Calculated properties

Compound; Space group; System; Theory; (-3/-2) defect level above the top of the valence band [eV]; (-3/-2) defect level below the bottom of the conduction band [eV]
Ga7AlAs8; F-43m; Ga vacancy, site 4a at 0 0 0; r²SCAN with HSE06 band edges; 0.77; 0.69